Calculations on Pd₄RhY₅ [P4/mmm, #123] with r²SCAN yield an energy above the ground-state hull of 25 meV/atom, a cohesive energy Ec of 5.13 eV/atom, an electronic DOS g(EF) of 0.57 per eV per atom, a γ_band of 13.5 mJ/(mol K²) and a crystallographic density Dx of 7.65 g/cm3.

With r²SCAN, we obtain for Sc₄As₃ [I4̄3d, #220] an energy above the ground-state hull of 46 meV/atom, a cohesive energy Ec of 4.89 eV/atom, an electronic DOS g(EF) of 0.64 per eV per atom, a γ_band of 10.64 mJ/(mol K²) and a crystallographic density Dx of 4.91 g/cm3.

With r²SCAN, we obtain for Cu₂CoY₈ [C2/m, #12] an energy above the ground-state hull of 31 meV/atom, a cohesive energy Ec of 4.21 eV/atom, an electronic DOS g(EF) of 0.67 per eV per atom, a γ_band of 17.4 mJ/(mol K²) and a crystallographic density Dx of 5.24 g/cm3.

Calculations on Rh₆RuMn [P4/mmm, #123] with r²SCAN yield an energy above the ground-state hull of 13 meV/atom, a cohesive energy Ec of 5.38 eV/atom, an electronic DOS g(EF) of 0.90 per eV per atom, a γ_band of 16.96 mJ/(mol K²) and a crystallographic density Dx of 11.71 g/cm3.

Calculations on Sc2Ni9Sn [P4/mmm] with r²SCAN yield an energy above the ground-state hull of 41 meV/atom, a cohesive energy Ec of 4.72 eV/atom, an electronic DOS g(EF) of 0.72 per eV per atom, a γ_band of 20.4 mJ/(mol K²), a crystallographic density Dx of 8.19 g/cm3 and a SOC-corrected formation energy of -0.285 eV/atom.

With r²SCAN, we obtain for BaSr2Au8Sn3 [C2/m] an energy above the ground-state hull of 19 meV/atom, a cohesive energy Ec of 3.65 eV/atom, an electronic DOS g(EF) of 0.37 per eV per atom, a γ_band of 12.3 mJ/(mol K²), a crystallographic density Dx of 11.11 g/cm3 and a SOC-corrected formation energy of -0.594 eV/atom.

With r²SCAN, we obtain for Sc4GaSbN [Cmcm] an energy above the ground-state hull of 71 meV/atom, a cohesive energy Ec of 4.92 eV/atom, an electronic DOS g(EF) of 0.57 per eV per atom, a γ_band of 9.38 mJ/(mol K²), a crystallographic density Dx of 4.70 g/cm3 and a SOC-corrected formation energy of -1.169 eV/atom.

Calculations on PtCr₃V₄ [P4/mmm, #123] with r²SCAN yield an energy above the ground-state hull of 85 meV/atom, a cohesive energy Ec of 4.54 eV/atom, an electronic DOS g(EF) of 0.64 per eV per atom, a γ_band of 12.00 mJ/(mol K²), a crystallographic density Dx of 8.70 g/cm3 and a SOC-corrected formation energy of -0.189 eV/atom.

With r2SCAN+rVV10, we obtain for NpNi₂Na₂Te₄ [C2/m, #12] an energy above the ground-state hull of 110 meV/atom, a cohesive energy Ec of 3.74 eV/atom, an electronic DOS g(EF) of 0.45 per eV per atom, a γ_band of 9.45 mJ/(mol K²), a crystallographic density Dx of 6.36 g/cm3 and a SOC-corrected formation energy of -0.720 eV/atom.

Calculations on MgCu₂SbSe₄ [I4̄2m, #121] with r2SCAN+rVV10 yield an energy above the ground-state hull of 98 meV/atom, a cohesive energy Ec of 3.40 eV/atom, an electronic DOS g(EF) of 0.44 per eV per atom, a γ_band of 8.40 mJ/(mol K²), a crystallographic density Dx of 5.01 g/cm3 and a SOC-corrected formation energy of -0.439 eV/atom.

With r2SCAN+rVV10, we obtain for InGeTe [R3̄m, #166] an energy above the ground-state hull of 38 meV/atom, a cohesive energy Ec of 3.32 eV/atom, an electronic DOS g(EF) of 0.013 per eV per atom, a γ_band of 0.09 mJ/(mol K²), a crystallographic density Dx of 5.61 g/cm3 and a SOC-corrected formation energy of -0.252 eV/atom.

With r²SCAN, we obtain for CaMg5 [P6/mmm] an energy above the ground-state hull of 45 meV/atom, a cohesive energy Ec of 1.79 eV/atom, an electronic DOS g(EF) of 0.52 per eV per atom, a γ_band of 7.38 mJ/(mol K²) and a crystallographic density Dx of 1.68 g/cm3.

With r²SCAN, we obtain for CuCo₈Zr₃ [R3m, #160] an energy above the ground-state hull of 47 meV/atom, a cohesive energy Ec of 5.07 eV/atom, an electronic DOS g(EF) of 0.97 per eV per atom, a γ_band of 27.5 mJ/(mol K²) and a crystallographic density Dx of 8.37 g/cm3.

Calculations on Sc4Pt2Ag [R-3m] with r²SCAN yield an energy above the ground-state hull of 44 meV/atom, a cohesive energy Ec of 5.22 eV/atom, an electronic DOS g(EF) of 0.72 per eV per atom, a γ_band of 11.97 mJ/(mol K²), a crystallographic density Dx of 8.03 g/cm3 and a SOC-corrected formation energy of -0.883 eV/atom.

Calculations on Pt₂MnCr [Pmmm, #47] with r²SCAN yield an energy above the ground-state hull of 30 meV/atom, a cohesive energy Ec of 5.13 eV/atom, an electronic DOS g(EF) of 0.53 per eV per atom, a γ_band of 4.96 mJ/(mol K²), a crystallographic density Dx of 14.24 g/cm3 and a SOC-corrected formation energy of -0.597 eV/atom.

Calculations on Au₈Pt₄Ca [I4/mmm, #139] with r²SCAN yield an energy above the ground-state hull of 45 meV/atom, a cohesive energy Ec of 4.23 eV/atom, an electronic DOS g(EF) of 0.47 per eV per atom, a γ_band of 14.3 mJ/(mol K²), a crystallographic density Dx of 16.63 g/cm3 and a SOC-corrected formation energy of -0.214 eV/atom.